Simulation summary

When MgCl2 on WSe2 is calculated with r2SCAN+rVV10 with HSE06 band edges (remark: this method failed a lab check: barrier for holes), the hole barrier from the lower sheet into the upper is 3.98 eV.
When the MoSeTe/MoxW1−xTe2 (x = 0.5) vdW heterojunction is calculated with r2SCAN+rVV10 with HSE06 band edges (remark: this method failed a lab check: barrier for holes), the hole barrier from the lower sheet into the upper is 0.101 eV.